La6InSb (P4/mmm) by r²SCAN -> net spin moment 0.13 Bohr magnetons per atom
Ga2AsP(001) (P-4m2) [zincblende (100)]/SrTiN2(001) (P4/nmm) stack by r2SCAN+rVV10 with HSE06 band edges -> hole barrier from the film into the substrate 0.902 eV, electron barrier from the substrate into the film 0.744 eV
tetragonal In3ZnSc4 (P4/mmm) by r²SCAN -> elastic shear modulus 37.2 GPa, Young's modulus of elasticity 95.6 GPa, lateral contraction ratio ν 0.28, calculated density 5.73 g/cc, bulk modulus B 74.0 GPa, universal elastic anisotropy index 3.0
hexagonal BiSrNa (P-62m), (10-10) face, film thickness 14.4 Å by sX-LDA -> calculated band-gap energy 0.38 eV
tetragonal Mo2CaO4 (I41/amd) by SCAN+rVV10 -> ΔEf -2.28 eV per atom
monoclinic Sc6C2Se3S (C2/m) by r²SCAN -> N_3d(EF) of Sc in states/(eV·Sc atom) 0.60, N_2p(EF) of C in states/(eV·C atom) 0.056, N_4p(EF) of Se in states/(eV·Se atom) 0.059, N_3p(EF) of S in states/(eV·S atom) 0.033
monoclinic CaSeO3 (calcium selenite) (P21/c) by r²SCAN -> one-dimensional r.m.s. amplitude of vibration of calcium atoms at 0 K 0.049 Å, one-dimensional r.m.s. amplitude of vibration of selenium atoms at 0 K 0.038 Å, one-dimensional r.m.s. amplitude of vibration of oxygen atoms at 0 K 0.063 Å
triclinic Eu2SiO7C (P-1) by r²SCAN -> net spin moment 1.09 Bohr magnetons per atom
monoclinic MgSb2S4 (C2/m), T = 600 K by r2SCAN+rVV10 -> cubic anharmonic force as a percentage of the harmonic force at classical thermal displacements 25, 4ph percentage of the scattering rate of heat-carrying modes 11, percent of lattice heat conduction due to interband phonon tunneling 14
R3m Sb2TeSe2(0001) on F-43m InAs(111)A by r2SCAN+rVV10 -> ideal work of separation 0.42 J/m2, minimum interfacial distance 3.13 Å
triclinic Cr2Li5N5 (P-1) by r²SCAN -> saturation magnetisation μ_0M_s 0.20 T, P(EF) 100 %
SrSnO3 (Imma), holes by HSE06 + SOC -> peak relaxation-time-normalized power factor at 300 K 26 ×10¹⁰ W/(m K² s), peak relaxation-time-normalized power factor at 600 K 48 ×10¹⁰ W/(m K² s), peak relaxation-time-normalized power factor at 900 K 58 ×10¹⁰ W/(m K² s)
tetragonal AlTi8C4 (I4/m) by r²SCAN -> ⟨V_Bader⟩(Ti) 11.3 Å³, ⟨V_Bader⟩(Al) 28.1 Å³, ⟨V_Bader⟩(C) 14.0 Å³
monoclinic ZnMgPb2Te4 (Pm) by WC -> electron effective mass 0.49 m0
tetragonal GaSr2BaO4F (I4/mcm), La substituting for Sr (LaSr), at the allowed chemical potentials that minimize its formation energy by r2SCAN with HSE06 band edges -> defect formation energy E^f for a mid-gap Fermi level -0.18 eV
monoclinic MnLi2I5 (Cm) by HSE -> calculated Eg^dir 0.65 eV